Simulation summary

monoclinic Ca₃Fe₂Ge₄ (C2/m, no. 12); r²SCAN + SOC; magneto-crystalline anisotropy energy density K_MCA: 0.080 MJ/m³; anisotropy energy E_ani: 0.046 meV per magnetic atom
triclinic Cl₄LiNi (P-1, no. 2); r²SCAN + SOC; magneto-crystalline anisotropy energy density K_MCA: 0.27 MJ/m³; anisotropy energy E_ani: 0.20 meV per magnetic atom
La12Co6Te (Im-3); r²SCAN + SOC; magneto-crystalline anisotropy energy density K_MCA: 0.10 MJ/m³; anisotropy energy E_ani: 0.058 meV per magnetic atom
tetragonal CoNiV₂ (P4/mmm, no. 123); r²SCAN + SOC; magneto-crystalline anisotropy energy density K_MCA: 0.22 MJ/m³; anisotropy energy E_ani: 0.064 meV per magnetic atom
tetragonal FeHfIn₅ (P4/mmm, no. 123); r²SCAN + SOC; magneto-crystalline anisotropy energy density K_MCA: -1.44 MJ/m³
tetragonal IrMgRhV (P4mm, no. 99); r²SCAN + SOC; magneto-crystalline anisotropy energy density K_MCA: 1.01 MJ/m³; anisotropy energy E_ani: 0.36 meV per magnetic atom; spin part of the magnetisation: 0.20 T
tetragonal FePt₄ (I4/m, no. 87); r²SCAN + SOC; magneto-crystalline anisotropy energy density K_MCA: 5.65 MJ/m³; anisotropy energy E_ani: 2.6 meV per magnetic atom; magnetic anisotropy field HK: 19 T; dimensionless magnetic hardness (κ): 3.54; upper bound on (BH)_max: 113 kJ/m³; spin part of the magnetisation: 0.75 T
Fe2AsTe3 (Pm); r²SCAN + SOC; magneto-crystalline anisotropy energy density K_MCA: 0.66 MJ/m³; anisotropy energy E_ani: 0.50 meV per magnetic atom; spin part of the magnetisation: 0.10 T